{"formula": "HfZrSnC", "sg": "P-3m1", "xc": "r²SCAN", "Hf 5d contribution to N(EF) in states per eV per Hf atom": 0.46, "Zr 4d contribution to N(EF) in states per eV per Zr atom": 0.69, "Sn 5s contribution to N(EF) in states per eV per Sn atom": 0.022, "Sn 5p contribution to N(EF) in states per eV per Sn atom": 0.22, "C 2p contribution to N(EF) in states per eV per C atom": 0.060}
{"formula": "Y6RuSe5", "sg": "C2/m", "xc": "HSE", "theoretical band gap [eV]": 0.00}
{"formula": "LaPd4Sn2", "sg": "P42/mnm", "case": "(100) facet, film thickness 12.0 Å", "xc": "r²SCAN", "near-Fermi-level density of states (DOS, window half-width ≈ 0.2 eV) [states/eV per atom]": 0.493}
{"formula": "copper tungsten sulfide", "sg": "P-42m", "case": "temperature: 300 K", "xc": "r²SCAN+rVV10", "a-axis lattice thermal conductivity of a single 100 nm grain [W/(m·K)]": 6.3, "lattice thermal conductivity along the b axis within a single 100 nm grain [W/(m·K)]": 6.3, "lattice thermal conductivity along the c axis within a single 100 nm grain [W/(m·K)]": 0.95}
{"formula": "LaRh3Cu2", "sg": "P6/mmm", "xc": "r²SCAN", "La 5d PDOS per atom integrated over occupied states": 2.1, "EF-referenced center of mass of the occupied La 5d partial DOS [eV]": -2.72, "La 4f PDOS per atom integrated over occupied states": 0.2, "EF-referenced center of mass of the occupied La 4f partial DOS [eV]": -1.74, "Rh 4d PDOS per atom integrated over occupied states": 8.3, "EF-referenced center of mass of the occupied Rh 4d partial DOS [eV]": -2.39}
{"formula": "monoclinic ZrO2", "sg": "P21/c", "case": "interstitial H next to interstitial H", "xc": "r²SCAN", "E_bind for (H_i–H_i)[2+] formed from H_i[+] + H_i[+] (isolated defects minus complex) [eV]": -0.12, "E_bind for (H_i–H_i)[0] formed from H_i[−] + H_i[+] (isolated defects minus complex) [eV]": 0.92, "E_bind for (H_i–H_i)[2−] formed from H_i[−] + H_i[−] (isolated defects minus complex) [eV]": -0.07}
{"formula": "ordered Mg0.25Zn0.75S", "sg": "P-43m", "xc": "r²SCAN", "Fröhlich coupling constant α for electrons": 0.621, "polaron binding energy for electrons [meV]": 28, "polaronic electron mass [mₑ]": 0.24, "Fröhlich α (holes)": 1.28, "binding energy E_pol of a hole polaron [meV]": 58, "hole polaron effective mass [mₑ]": 1.2}
{"formula": "Rb4Nd3ErO8", "sg": "R-3m", "xc": "r²SCAN shifted to the HSE06 gap", "remark": "4f levels left out", "photon energy at which the direct absorption coefficient reaches 1 μm⁻¹ [eV]": 4.91, "theoretical absorption onset energy minus bandgap [eV]": 0.09, "photon energy at which the direct absorption coefficient reaches 10 μm⁻¹ [eV]": 5.34, "α at 589 nm (direct transitions only) [per μm]": 0.00, "ideal solar cell efficiency η (thickness L = 0.5 μm, direct absorption) [%]": 0.0}